Formula, Symmetry, System, Functional, Remark, Result
Cd₃Li₂GeTe₃Se₂S, P1, -, r2SCAN+rVV10, -, magnetization M 0.00 μB/atom
InSrAs, P3m1, -, PBEsol, -, lowest Γ-point phonon frequency excluding acoustic modes (imaginary reported as negative) 104.6 cm⁻¹
AlB2-type scandium diboride, -, "+3% [0001] uniaxial strain, lateral dimensions fixed", SevenNet-0 (machine-learned potential), -, lowest Γ-point phonon frequency excluding acoustic modes (imaginary reported as negative) 293.1 cm⁻¹
RhCoAgF₆, P312, -, r2SCAN+U shifted to the HSE06 gap, -, refractive index in the long-wavelength limit 1.70; optical permittivity ε_opt 2.88; 589 nm refractive index 1.74; Δn(λ → ∞) 0.033; birefringence (λ = 589 nm) 0.030; reciprocal dispersive power 19
C4H10N2S, P21/c, -, r2SCAN+rVV10, -, average Bader volume of C 8.4 Å³; average Bader volume of H 6.0 Å³; average Bader volume of N 12.4 Å³; average Bader volume of S 29.0 Å³
MgZnGa2Al2Te2Se6, C2, -, "derived from HSE06, and from the study of doping limits (r2SCAN+rVV10, against HSE06's band edges)", -, energy difference between the n-type and p-type doping limits 0.84 eV
LuB2C2, P4/mbm, -, r2SCAN, -, ΔEf -0.48 eV per atom
yttrium indium oxide, P6₃cm, "Pt_In center, on 1 of 6 sublattice sites", LDA, doubtful: it includes the strain energy of another functional's geometry, substitutional energy 4.43 eV
LaSiP₃, P2₁/c, "S_P center, 4e site at (0.32, 0.71, 0.74), most favorable growth conditions for the defect", r2SCAN with HSE06 band edges, -, defect formation enthalpy with the Fermi energy at midgap 0.50 eV
Zn₂PtSr₂, C2/m, -, r2SCAN, -, C44 18.9 GPa; C55 18.1 GPa; C66 18.0 GPa; C15 -4.4 GPa; C25 -3.8 GPa; C35 -7.6 GPa
SnAg₂LaSi, I4mm, -, r2SCAN, -, (ρλ)_max (worst transport axis) 23.7 ×10⁻¹⁶ Ω m²
SrB₂F₈, P3̄m1, -, r2SCAN, -, calculated direct band gap 8.859 eV
Si₂O₃Cl₂, I2₁3, -, r2SCAN, -, ΔEf -2.44 eV per atom
BaSrY2Se6, Cm, -, r2SCAN, -, electron effective mass m* 1.50 m_0
Bi₃Mg₄Cs, P4/mmm, -, MACE-MPA-0 (machine-learned potential), -, bulk modulus 21 GPa
Ba8RhPt3, R-3m, -, r2SCAN+rVV10, -, ε2 at 3 eV excluding the intraband (Drude) term 5.4; ε2 at 5 eV excluding the intraband (Drude) term 3.9